compound & space group & theory & volume-specific absorption cross-section σ_abs/V of a small sphere in H₂O (400–700 nm) [μm²/μm³] & volume-specific absorption cross-section σ_abs/V of a small sphere in H₂O (700–1350 nm) [μm²/μm³] \\
\hline
Y2Pd6As3 & P-62m & r²SCAN & 19 & 5.5 \\
Ca7Al10 & R-3m & r²SCAN & 17 & 5.3 \\
Sc2PtSi2 & Immm & r²SCAN & 17 & 6.6 \\
Ba2AgSn6 & P-3m1 & r²SCAN & 13 & 4.4 \\
MgInGa & F-43m & r²SCAN & 6.7 & 3.7 \\
Ba2TiIrO6 & Fm-3m & r²SCAN & 11 & 0.82 \\
Sr2CaPd7B2 & R-3m & r²SCAN & 21 & 6.3 \\
rhenium(VI) chloride (ReCl6) & R-3 & r2SCAN+rVV10 & 29 & 3.5 \\
CaMgAu2Ga2 & P-3m1 & r²SCAN & 21 & 3.7 \\
Hf2Rh5Al & Pbam & r²SCAN & 9.3 & 5.1 \\
ordered Ba0.5Ca0.5Sn3 & P-6m2 & r²SCAN & 11 & 3.4 \\
NiPt3 & C2/m & r²SCAN & 12 & 2.6 \\
Sr3Ni4Ir2As6 & Immm & r²SCAN & 23 & 8.5 \\
RhIrPd & Pmmn & r²SCAN & 7.5 & 1.5 \\
GaBi & P21/m & r2SCAN+rVV10 & 6.5 & 1.4 \\
InSn2Sb & I-42d & r2SCAN+rVV10 & 10 & 4.1 \\